According to HSE06 momentum matrix elements and transition energies, Al<sub>18</sub>Ga<sub>18</sub>N<sub>36</sub>:(Na–O) has a radiative electron capture coefficient of 0.246 10⁻¹³ cm³/s.

At the r²SCAN level, a neutral Fe vacancy (next to 4 Fe and 4 Sn) in Fe3Sn (Fm-3m) (32-atom cell, Sn-rich) (remark: doubtful: it includes the strain energy of another functional's geometry) shows a formation energy of -0.28 eV.